Computed values

DFT-r2SCAN predicts that the Mg-Pd-Ga-Al compound MgPd₄GaAl₂ [R3̄m, No. 166] has a single-crystal elastic constant C11 of 232 GPa, a single-crystal elastic constant C12 of 114 GPa, a single-crystal elastic constant C13 of 98.4 GPa, a single-crystal elastic constant C33 of 245 GPa, a single-crystal elastic constant C44 of 40.5 GPa and a single-crystal elastic constant C14 of -21.2 GPa.
DFT-r2SCAN predicts that K₃InF₇ (potassium indium fluoride) [Cm, No. 8] has a formation energy from the elements of -2.7 eV per atom.
r2SCAN+SOC gives Ga2Te3 [Cc] (remark: The undoped crystal's own electrons and holes change the coefficient by 10 μV/K or more up to 10¹⁸ per cm³ at 900 K, and the second set's often at heavier doping and lower temperature too. Those values hang on the gap, and on giving electrons and holes the same relaxation time. r2SCAN usually makes a gap too narrow. HSE06 gives these bands a gap of 1.15 eV) a Seebeck coefficient S of the undoped material at 600 K of -89 uV/K and a Seebeck coefficient S of the undoped material at 900 K of -111 uV/K.
DFT-r2SCAN predicts that Ag6Au2Sb [Immm] (remark: metallic, and in good metals electrons carry most of the heat) has a Pugh's ratio B/G of 4.58, a longitudinal wave velocity of 3.35 km s⁻¹, a transverse speed of sound of 1.38 km s⁻¹, a Debye sound velocity vD of 1.56 km s⁻¹, a Debye temperature θD of 176 K and a κph,min of 0.49 W m⁻¹ K⁻¹.
r2SCAN+rVV10 gives PtGe(011) deposited on BeO(101̄0) a closest atomic contact across the interface of 2.03 Å and an interfacial dipole of 0.762 eV.
DFT-r2SCAN predicts that the Mg-Rh-Zn compound MgRh₂Zn₂ [P4/mbm, No. 127] has a Fermi-level DOS projected onto Rh 4d orbitals (per eV per Rh atom) of 0.37 and a Fermi-level DOS projected onto Zn 3d orbitals (per eV per Zn atom) of 0.007.
r2SCAN+U predicts that NiFe(PO₄)₂ [R3, No. 146] has a formation energy relative to the convex hull of 93 meV atom⁻¹ and a theoretical density of 3.56 g/cc.
r2SCAN+rVV10 with HSE06 band edges predicts that the ZrSe₃(001)/KBrO₃(112̄0) heterojunction has a VBO (film − the substrate) of 1.45 eV and a CBO (film − the substrate) of -2.39 eV.
r2SCAN+rVV10 shifted to the HSE06 gap predicts that MgCdSe₂ (magnesium cadmium selenide) [P3m1, No. 156] has an ordinary-ray index of refraction at a wavelength of 589 nm of 2.73 and a RI at 589 nm (along c) of 2.92.
DFT-r2SCAN gives the (112̄0) facet of silicon diphosphate [P6₃/m, No. 176] (terminated by half a plane of O, with half a plane of O and O beneath, from the bulk band edges) a surface ionization potential (IP) of 10.8 eV.
r2SCAN+D3(BJ)-ATM gives the Zr-W-Pd compound Zr₆WPd [I4/mmm, No. 139] (on the lattice of Nb6WPd) a density of states within about 0.2 eV of the Fermi energy of 1.117 states/eV per atom.
DFT-r2SCAN gives the Ti-Mn compound TiMn₁₂ [P4̄m2, No. 115] a rigidity modulus of 60.9 GPa, a modulus of elasticity of 140 GPa, a Poisson's coefficient ν of 0.15, a theoretical density of 6.05 g/cc, a bulk modulus (K) of 67.4 GPa and an elastic anisotropy index Aᵁ of 0.28.
DFT-r2SCAN gives LaCrO₄(OH) [P2₁/c, No. 14] a formation energy from the elements of -2.4 eV per atom.
DFT-PBEsol gives the Mo-Pt-Cu compound MoPt₅Cu₄ [P4/mmm, No. 123] (+2% biaxial strain in the (001) plane, other dimensions held) a density of states within about 0.2 eV of the Fermi energy of 0.825 states/eV per atom, a strain energy of 16.33 meV atom⁻¹ and an average in-plane stress (σxx + σyy)/2 (tensile > 0) of 9.301 GPa.
DFT-r2SCAN predicts that Heusler Co₂MnGe (at 300 K) has a median phonon MFP for thermal transport of 27 nm, a median velocity of the phonons responsible for heat conduction of 2.8 km s⁻¹ and a median relaxation time of heat-carrying phonons of 9.8 ps.
DFT-r2SCAN predicts that the Fe-Co-Sn compound Fe₃Co₃Sn₂ [Pmmm, No. 47] has a B0 of 152 GPa.